Computed values

r²SCAN+rVV10 predicts that CsK2BN2 (I4/mmm) has a density of 3.35 g/cm^3, a decomposition energy (negative if stable) of -19 meV per atom and a cohesion energy of 3.70 eV atom⁻¹.

r2SCAN meta-GGA gives orthorhombic ClHOZn (Pmn2_1, no. 31) a ΔEf of -1.30 eV atom⁻¹.

HSE06 hybrid DFT gives monoclinic Hg2ISb3 (C2/c, no. 15) a calculated bandgap energy of 1.22 eV.

r²SCAN+rVV10 predicts that Ba2AsI (R-3m) has an electron band mass of 0.44 m0.

r²SCAN+rVV10 gives orthorhombic NaO9W3 (Cmmm, no. 65) a degree of current spin polarization (negative when minority-spin dominated) of 0.0 %, a Fermi velocity (RMS average) of 7.68 10⁵ m/s, a smallest principal plasma frequency of 3.98 eV, a resistivity scaling figure of merit ρ0 × λ of 23.2 10⁻¹⁶ Ω m², a resistivity times electron mean free path along the axis where the product is smallest of 22.6 10⁻¹⁶ Ω m² and a product of bulk resistivity and mean free path along the least favourable axis of 23.8 10⁻¹⁶ Ω m².

DFT (PBEsol) predicts that orthorhombic Ag2BaTl (Pmma, no. 51) has an average volume per atom of 26.5 Å³/atom.

r2SCAN meta-GGA gives wurtz-kesterite GeLi2Se4Zn a ΔEf of -0.91 eV atom⁻¹.

r2SCAN meta-GGA predicts that cubic Be2W (Fd-3m, no. 227) has a density of 10.76 g/cm^3, a decomposition energy (negative if stable) of -101 meV per atom, a cohesion energy of 5.51 eV atom⁻¹ and a total DOS at the Fermi energy of 0.10 per eV per atom. Experiment gives Be2W (P63/mmc) a density of 10.744 g/cm³ (X-ray density).

PET-OMAD-S (machine-learned potential) predicts that rhombohedral B6Nb2V (R-3m, no. 166) has a speed of sound (shear waves, polycrystal) of 5.552 km/s and a Debye temperature derived from elastic moduli of 885.8 K.

r²SCAN+D4 predicts that tetragonal dibismuth tetroxide (I4_1/a, no. 88) has a calculated bandgap energy of 1.21 eV. Experimentally, BiO2 (monoclinic, C2/c) has an optical gap of 2.0 eV (powder, UV-Vis diffuse reflectance).

DFT (PBEsol) gives B2 ZrRu (Pm-3m) a D(E) averaged from about 0.2 eV below to about 0.2 eV above EF of 0.307 states/eV per atom, a ⟨vF⟩ of 6.942 10⁵ m/s, an isotropic shear modulus μ (Hill approximation) of 85.23 GPa, a Young's modulus (Voigt–Reuss–Hill average) of 223.8 GPa, a C11 of 357.3 GPa and a C12 of 120.7 GPa.

DFT (PBE) gives cubic ordered Cd0.5Zn0.5In2O4 (F-43m, no. 216) (remark: doubtful) a hole conductivity effective mass (directional harmonic mean) of 3.616 m0.